First-principles data

Formula, Functional, Interface spacing [Å]
RuAl (110) in contact with MgAl2O4 (001) (spinel structure), r2SCAN+rVV10, 2.26